First-principles data

Task: estimate the r2SCAN+SOC result for SnGa$_2$Ni$_2$ (#164).
Answer: unit cell volume 75.88 Å³ and number of atoms in the cell 5